At the r2SCAN+rVV10 level, (H3O)2TiF6 (P321) shows an enthalpy of formation of -2.13 eV per atom.
At the r2SCAN meta-GGA level, the (101) surface of Ca-Ga-Al compound CaGa₂Al₂ (I4/mmm) (Ca-terminated, with Al beneath) shows a work function Φ of 2.51 eV.
According to r2SCAN+SOC, hole carriers in D022 VAl₃ (remark: The undoped crystal's own electrons and holes change the coefficient by 10 μV/K or more up to 10²¹ per cm³ at 300 K, up to 10²¹ at 600 K and up to 10²¹ at 900 K, and the second set's often at heavier doping and lower temperature too. Those values hang on the overlap, and on giving electrons and holes the same relaxation time. HSE06 gives these bands no gap) has a largest ratio of power factor to scattering time at 300 K of 8.8 ×10¹⁰ W/(m K² s), a largest ratio of power factor to scattering time at 600 K of 13 ×10¹⁰ W/(m K² s) and a largest ratio of power factor to scattering time at 900 K of 16 ×10¹⁰ W/(m K² s).
According to optPBE-vdW, the zirconium molybdenum ruthenium silicide Zr₃MoRu₂Si₃ (Amm2) has a V/N of 16.4 Å3/atom.
According to r2SCAN+SOC, the manganese zirconium telluride MnZrTe₃ (P2₁/m) has a m_orb(Zr) for M ∥ [0.16 0 1] of -0.001 μ_B and a μ_orb of Zr (spins ∥ b) of -0.003 μ_B.
At the r2SCAN meta-GGA level, the zirconium aluminum antimonide ZrAlSb₂ (Amm2) shows a Drude plasma energy ħΩ_p of 4.24 eV, a r.m.s. Fermi speed of 7.66 ×10⁵ m/s, a ρ0 × λ of 23.3 ×10⁻¹⁶ Ω m², a lowest plasma frequency ωp of 1.74 eV, a maximum plasma frequency of 5.31 eV and a resistivity × MFP along the best axis of 16.1 ×10⁻¹⁶ Ω m².
At the r2SCAN meta-GGA level, the Zr-Ta-Au compound ZrTaAu (P4/nmm) shows a real part of the dielectric function at 633 nm of 6.9 and a dielectric loss factor ε″ at 633 nm wavelength of 19.
According to r2SCAN+rVV10, the (110) surface of Co-Pt-Ni compound CoPt₂Ni (Pmm2) (4.3-Å-thick slab) has a magnetization M of 1.01 μ_B/atom.
According to HSEsol, chalcopyrite CuAlTe₂ has an enthalpy of formation of -0.49 eV per atom.
According to r2SCAN meta-GGA, the La-Co-Pt compound La₄CoPt (C2/c) has a theoretical band gap in the presence of spin-orbit coupling of 0.00 eV.
According to r2SCAN meta-GGA, the copper mercury palladium oxide CuHgPdO₄ (Imma) has a Cu-projected spin moment magnitude from a calculation with spin-orbit coupling of 0.62 μ_B.
At the r2SCAN+SOC level, CaFeTeO6 (P-31c) shows a spin-only saturation magnetization μ₀M_s of 0.41 T.